DFT results

At the r2SCAN level, Ca6BiSiN2 (space group Fm-3m) shows a conventional cell volume (Z = 4) of 902.8 Å³. According to r²SCAN+rVV10, CuSbAs2 (space group I-42d) has a conventional cell volume of 381.8 Å³ and a number of formula units Z of 4.